Ba2In2O5 [C2/c]
functional: r2SCAN shifted to the HSE06 gap
refractive index at 589 nm (along b): 2.08
refractive index at 589 nm (at 49° from a): 2.10
refractive index at 589 nm (at 26° from c): 2.16

Zr3AgZn2 [P4/mmm], neutral Zn vacancy, 24-atom cell
functional: DFT (r2SCAN)
density of states within about 0.4 eV of the Fermi level: 0.809 states/eV per atom

Rh₈Ir₂Pt intermetallic [C2/m]
functional: DFT (r2SCAN)
permittivity at 633 nm (ε1): -36
permittivity at 633 nm (ε2): 34

hexagonal Fe₃Sn
functional: DFT (r2SCAN)
magnetisation: 1.64 T
spin polarisation at Fermi level: -33 %
experiment: saturation magnetisation 1.48 T (300 K)